Simulation summary

Fe5Ga2Si (C2/m), double counting: fixed, bands: pbesol, kelvin: 600 by PBEsol+DMFT at 600 K with a fixed double counting → smaller of the magnetic-ion shares of the valence and conduction band edge states in DMFT, taken as 0 when no gap exists or a wide band sets it 0.00 %, average long-lived magnetic moment of the Fe atoms from DMFT 1.56 μB